Computed values

[HSE06] Ti3Ni2Au3 (No. 189): unit-cell volume (Z = 1) = 120.7 Å³, volume per atom = 15.09 Å³
[r²SCAN] L12 PdCu3: unit-cell volume = 49.55 Å³, number of atoms in the cell = 4
[PBE+D3(BJ)] ZnS (No. 156): unit-cell volume = 396.5 Å³, number of atoms in the cell = 20
[PBEsol] Ti3MoCuNi (No. 139): unit-cell volume = 339.8 Å³, number of formula units Z = 4
[r²SCAN] B2 AgCl: unit-cell volume = 39.05 Å³, number of atoms in the cell = 2
[r2SCAN+rVV10] KCaPS4 (No. 11): unit-cell volume = 340.5 Å³, number of atoms in the cell = 14
[HSE06] LiCuGa2Te4 (I-4): unit-cell volume (Z = 2) = 457.9 Å³
[r²SCAN] TaRhNi4 (No. 216): unit-cell volume = 285.8 Å³, number of atoms in the cell = 24, volume per atom = 11.91 Å³
[PBEsol] MnAg4Pt4 (No. 8): unit-cell volume (Z = 2) = 278.4 Å³
[r2SCAN+U] MnP4O11 (P-1): unit-cell volume (64 atoms) = 835.2 Å³, volume per atom = 13.05 Å³
[r2SCAN+rVV10] Pb3CdSe4 (Pm-3m): unit-cell volume = 219.4 Å³, number of formula units Z = 1
[r2SCAN+rVV10] Tl3SbTeSe2 (Cm): unit-cell volume (Z = 2) = 450.8 Å³, volume per atom = 32.20 Å³
[LDA] InGaN2 (R3m): unit-cell volume (hexagonal axes) = 158.6 Å³, number of formula units Z = 3
[HSE06] BaAuZn2Pb (No. 107): unit-cell volume (10 atoms) = 254.2 Å³, volume per atom = 25.42 Å³
[r²SCAN] Ga3AlN3P (No. 160): unit-cell volume (hexagonal axes) = 316.6 Å³, number of formula units Z = 3, volume per atom = 13.19 Å³
[r²SCAN] TaPd6Te (No. 123): unit-cell volume = 129.3 Å³, number of atoms in the cell = 8